Calculated properties

Sr2PdP2 (strontium palladium phosphide) (space group C2/m) by r2SCAN meta-GGA → plasma energy ħω_p 2.38 eV, rms band velocity at the Fermi level 3.72 ×10⁵ m/s, product of electrical resistivity ρ and carrier mean free path λ 36.4 ×10⁻¹⁶ Ω m², minimum plasma frequency 0.75 eV, largest intraband plasma frequency 3.76 eV, figure of merit ρλ along the optimal transport axis 16.0 ×10⁻¹⁶ Ω m²
Cs2PaI8 (space group C2/m) by r2SCAN+rVV10 → plasma energy ħω_p 1.75 eV, rms band velocity at the Fermi level 4.84 ×10⁵ m/s, product of electrical resistivity ρ and carrier mean free path λ 166 ×10⁻¹⁶ Ω m², minimum plasma frequency 0.01 eV, largest intraband plasma frequency 3.03 eV, figure of merit ρλ along the optimal transport axis 55.5 ×10⁻¹⁶ Ω m²
Ni3RhPd intermetallic (space group P-1) by r2SCAN meta-GGA → plasma energy ħω_p 4.62 eV, rms band velocity at the Fermi level 3.09 ×10⁵ m/s, product of electrical resistivity ρ and carrier mean free path λ 9.05 ×10⁻¹⁶ Ω m², minimum plasma frequency 4.19 eV, largest intraband plasma frequency 5.11 eV, figure of merit ρλ along the optimal transport axis 8.25 ×10⁻¹⁶ Ω m²
Ag14AlSi (silver aluminum silicide) (space group Amm2) by r2SCAN meta-GGA → plasma energy ħω_p 5.84 eV, rms band velocity at the Fermi level 8.79 ×10⁵ m/s, product of electrical resistivity ρ and carrier mean free path λ 13.9 ×10⁻¹⁶ Ω m², minimum plasma frequency 5.29 eV, largest intraband plasma frequency 6.14 eV, figure of merit ρλ along the optimal transport axis 12.6 ×10⁻¹⁶ Ω m²
Sc4S3 (scandium sulfide) (space group Cmmm) by r2SCAN meta-GGA → plasma energy ħω_p 2.87 eV, rms band velocity at the Fermi level 3.51 ×10⁵ m/s, product of electrical resistivity ρ and carrier mean free path λ 23.0 ×10⁻¹⁶ Ω m², minimum plasma frequency 2.56 eV, largest intraband plasma frequency 3.22 eV, figure of merit ρλ along the optimal transport axis 19.8 ×10⁻¹⁶ Ω m²
La4Co2Ni5 intermetallic (space group P2/m) by r2SCAN meta-GGA → plasma energy ħω_p 1.85 eV, rms band velocity at the Fermi level 2.18 ×10⁵ m/s, product of electrical resistivity ρ and carrier mean free path λ 34.6 ×10⁻¹⁶ Ω m², minimum plasma frequency 1.55 eV, largest intraband plasma frequency 1.99 eV, figure of merit ρλ along the optimal transport axis 28.9 ×10⁻¹⁶ Ω m²
Ta5Ir4Pd intermetallic (space group P4/mmm) by r2SCAN meta-GGA → plasma energy ħω_p 6.38 eV, rms band velocity at the Fermi level 6.04 ×10⁵ m/s, product of electrical resistivity ρ and carrier mean free path λ 7.66 ×10⁻¹⁶ Ω m², minimum plasma frequency 4.97 eV, largest intraband plasma frequency 6.97 eV, figure of merit ρλ along the optimal transport axis 6.37 ×10⁻¹⁶ Ω m²
Mn2Pd5Au intermetallic (space group Pbam) by r2SCAN meta-GGA → plasma energy ħω_p 5.26 eV, rms band velocity at the Fermi level 5.10 ×10⁵ m/s, product of electrical resistivity ρ and carrier mean free path λ 11.4 ×10⁻¹⁶ Ω m², minimum plasma frequency 5.20 eV, largest intraband plasma frequency 5.35 eV, figure of merit ρλ along the optimal transport axis 10.8 ×10⁻¹⁶ Ω m²